Computed values

formula & symmetry & case & functional & remark & result & measured \\
\hline
Al$_{8}$Ge & I4/mmm & - & PBEsol+D3(BJ) & doubtful & DOS near E$_{F}$ (about ±0.4 eV) 0.445 states/eV per atom & - \\
Ta$_{5}$BGe$_{3}$ & P6$_{3}$/mcm & neutral $\mathrm{V_{Ta}}$ (8-fold site), 36-atom cell & PBEsol & - & DOS near E$_{F}$ (about ±0.4 eV) 0.404 states/eV per atom & - \\
Rh$_{4}$Ni$_{3}$PtGe$_{4}$ & P-43m & at 9 GPa & AM05 & - & DOS near E$_{F}$ (about ±0.4 eV) 0.445 states/eV per atom & - \\
Ba$_{2}$CuPoO$_{6}$ & Fm-3m & - & WC & - & DOS near E$_{F}$ (about ±0.4 eV) 0.341 states/eV per atom & - \\
1T-tantalum disulfide & - & - & r2SCAN-L & - & DOS near E$_{F}$ (about ±0.4 eV) 0.473 states/eV per atom & - \\
AlB2 & P6/mmm & Au substituting for Al, 6.25% Au & PBEsol & - & DOS near E$_{F}$ (about ±0.4 eV) 0.141 states/eV per atom & - \\
Pd$_{7}$Au$_{3}$Zn$_{2}$ & Fmmm & $\mathrm{Al_{Zn}}$, 1 in 6 & LDA & - & DOS near E$_{F}$ (about ±0.4 eV) 0.695 states/eV per atom & - \\
B2 TiRu & Pm-3m & $\mathrm{Nb_{Ru}}$, 1 in 16 & r2SCAN & - & DOS near E$_{F}$ (about ±0.4 eV) 0.413 states/eV per atom & - \\
Ba$_{2}$Ti$_{2}$O$_{5}$ & P4/mmm & neutral $\mathrm{Ba_{Ti}}$, 36-atom cell & SCAN+rVV10 & - & DOS near E$_{F}$ (about ±0.4 eV) 0.320 states/eV per atom & - \\
ZrRuIrRh & Pmmm & - & PBEsol & - & DOS near E$_{F}$ (about ±0.4 eV) 0.971 states/eV per atom; ΔE$_{mix}$ vs. P4/mmm ZrRuIr$_{2}$ and P4/mmm ZrRuRh$_{2}$ 0.259 meV per atom & - \\
L12 FePd$_{3}$ & - & spins alternating (001) planes & PBEsol & - & DOS near E$_{F}$ (about ±0.4 eV) 1.047 states/eV per atom; max. atomic spin moment m$_{s}$ 3.265 μ_B; E − E$_{FM}$ (reference started ferromagnetic) 45.80 meV per Fe atom & FePd3 (Cu3Au type, Pm-3m): ordered moment 2.73 μB (for Fe, 300 K, neutron diffraction and magnetization) \\
Cs$_{2}$PbCrCl$_{6}$ & Fm-3m & no spin & LDA & - & DOS near E$_{F}$ (about ±0.4 eV) 0.903 states/eV per atom & - \\